Calculated properties

* orthorhombic NiSiZn (#74): PET-OMat-S (machine-learned potential) unit-cell volume (Z = 4) 171.3 Å³
* cubic Fe$_4$InTi (#216): LDA (remark: doubtful) unit-cell volume 295.0 Å³, number of atoms in the cell 24
* HfZr2In (P4/mmm): r2SCAN unit-cell volume 90.80 Å³, number of atoms in the cell 4, volume per atom 22.70 Å³
* orthorhombic CdGdRbTe$_3$ (#63): r2SCAN+rVV10 unit-cell volume 851.5 Å³, number of formula units Z 4
* Hg3Zn2Se5 (Cm): HSE06 unit-cell volume 535.5 Å³, number of atoms in the cell 20
* Na3AuS2 (R-3c): r2SCAN unit-cell volume (hexagonal axes, Z = 6) 833.0 Å³, volume per atom 23.14 Å³
* monoclinic CoMnP$_4$ (#10): HSE06 unit-cell volume 75.84 Å³, number of formula units Z 1
* ScBrCl2 (P1): SCAN+rVV10 unit-cell volume (8 atoms) 217.2 Å³, volume per atom 27.15 Å³